Task: estimate the r²SCAN result for orthorhombic PtGe4 in Ccce, orthorhombic.
Answer: Fermi-level density of states g(EF) in the presence of SOC 0.15 per eV per atom

Q: What does r²SCAN+U give for monoclinic Tl3Cu2CrF9 in C2/m, monoclinic?
A: The Cr NQCC (absolute value) is 7.96 MHz and the highest nuclear quadrupole resonance frequency of chromium is 3.98 MHz.

Q: What does r²SCAN+rVV10 give for LaBi2 in Cmmm?
A: The CIE L* is 80, the CIE 1976 a* coordinate is -1, the CIELAB yellow-blue coordinate b* is 0.00 and the chroma C* is 1.

Q: What does r²SCAN+rVV10 give for the cubic InP(110)/SnSe(100) [Pnma] interface?
A: The work of separation is 0.438 J/m^2, the shortest interfacial contact distance is 2.67 Å and the interface dipole potential is 0.726 eV.